| Crystal | Method | Result |
|---|---|---|
| monoclinic AlNbO₄(20-1) with an orthorhombic RuB₂(001) overlayer | r2SCAN+rVV10 | shortest interatomic distance across the interface 2.06 Å; interface dipole Δ -0.266 eV |
| orthorhombic Rb₂Se₃(110) with a tetragonal TaO₂(100) overlayer | r2SCAN+rVV10 | shortest interatomic distance across the interface 2.52 Å; interface dipole Δ 0.715 eV |
| tetragonal Sr₃SiO₅(101) with an α-Ta(100) overlayer | r2SCAN+rVV10 | shortest interatomic distance across the interface 1.95 Å; interface dipole Δ 2.36 eV |
| monoclinic Lu₂WO₆(101) with a rhombohedral Ti₅Al₂C₃(0001) overlayer | r2SCAN+rVV10 | shortest interatomic distance across the interface 2.03 Å; interface dipole Δ 0.484 eV |
| hexagonal AlN(11-20) with an orthorhombic Nb₃B₄(001) overlayer, fit 2 | r2SCAN+rVV10 | shortest interatomic distance across the interface 2.24 Å; interface dipole Δ 0.346 eV |
| Fd-3m MgAl2O4(100) on P4/nmm BaHfN2(001) | r2SCAN+rVV10 | shortest interatomic distance across the interface 1.85 Å |
| P4/nmm AgLaOS(001) on Pnma Sb2S3(100) | r2SCAN+rVV10 | shortest interatomic distance across the interface 2.47 Å |
| cubic Li₂Te(110) with a hexagonal WN(10-10) overlayer, fit 3 | r2SCAN+rVV10 | shortest interatomic distance across the interface 2.20 Å; interface dipole Δ 0.606 eV |
| Fm-3m GdSb(100) on Fm-3m PbS(100) | r2SCAN+rVV10 | shortest interatomic distance across the interface 2.79 Å; interface dipole Δ 0.597 eV |
| hexagonal MoTe₂(0001) with a fcc Au(111) overlayer | r2SCAN+rVV10 | shortest interatomic distance across the interface 2.81 Å; interface dipole Δ 0.843 eV |
| I41md NbAs(001) on Cmc21 Bi2GeO5(100) | r2SCAN+rVV10 | shortest interatomic distance across the interface 2.01 Å |
| hexagonal CuScO₂(11-20) with a fcc Ac(100) overlayer | r2SCAN+rVV10 | shortest interatomic distance across the interface 2.38 Å; interface dipole Δ 0.14 eV |
| hexagonal MoS₂(0001) with a cubic Fe₄N(111) overlayer | r2SCAN+rVV10 | shortest interatomic distance across the interface 2.30 Å; interface dipole Δ -0.30 eV |
| monoclinic ZrO₂(11-1) with an α-Ta(100) overlayer | r2SCAN+rVV10 | shortest interatomic distance across the interface 2.11 Å; interface dipole Δ 0.218 eV |
| rhombohedral CaCN₂(01-12) with a 1T-PdTe₂(0001) overlayer | r2SCAN+rVV10 | shortest interatomic distance across the interface 3.29 Å; interface dipole Δ 0.444 eV |
| rhombohedral B₆As(10-11) with a hexagonal NbN(10-10) overlayer | r2SCAN+rVV10 | shortest interatomic distance across the interface 1.48 Å; interface dipole Δ 0.686 eV |